BaCaTi2O6 (P4/mmm) / MACE-MPA-0 (machine-learned potential) / unit-cell volume: 124.2 Å³ / number of formula units Z: 1
SbSCl (P3m1) / PET-MAD-S 1.6+D3(BJ) (machine-learned potential) / unit-cell volume (3 atoms): 78.16 Å³